When Sn3Ge (P-4m2, No. 115) is calculated with DFT-HSE06, the unit cell volume is 127.8 Å³ and the number of atoms in the cell is 4.
We ran rev-vdW-DF2 on Zr2AgCd (P4/mmm, No. 123) and found that its unit cell volume (Z = 1) is 81.03 Å³.
We ran DFT-r2SCAN on LaPt5Ge2 (Immm, No. 71) and found that its unit cell volume is 284.5 Å³ and its number of atoms in the cell is 16.
When fluorite CaF2 is calculated with r²SCAN+rVV10, the unit cell volume (Z = 4) is 159.5 Å³ and the volume per atom is 13.29 Å³.
We ran DFT-r2SCAN on Ba4Ir2Ga3 (C2/m, No. 12) and found that its unit cell volume (18 atoms) is 529.6 Å³.
When BaS8 (P2/c, No. 13) is calculated with DFT-r2SCAN, the unit cell volume is 504.4 Å³ and the number of atoms in the cell is 18.
We ran DFT-r2SCAN on Hf3Ir2PdZnIn2 (Amm2) and found that its unit cell volume (Z = 2) is 323.3 Å³.
When Hg2PCl2 (C2/m, No. 12) is calculated with MS0, the unit cell volume (20 atoms) is 486.4 Å³.
When Ba7Al12O25 (R3m, No. 160) is calculated with DFT-HSE06, the unit cell volume (hexagonal axes, 132 atoms) is 2482 Å³ and the volume per atom is 18.80 Å³.
When Ag8AuSc7(SeO4)16 (C2/m) is calculated with DFT-r2SCAN, the unit cell volume (192 atoms) is 2822 Å³ and the volume per atom is 14.70 Å³.
When ZnGaS2Cl (P2/m, No. 10) is calculated with DFT-PBE, the unit cell volume is 106.3 Å³ and the number of formula units Z is 1.
We ran PET-OMat-S (machine-learned potential) on TiNb5Co3Ni3 (Imm2) and found that its unit cell volume is 341.3 Å³ and its number of atoms in the cell is 24.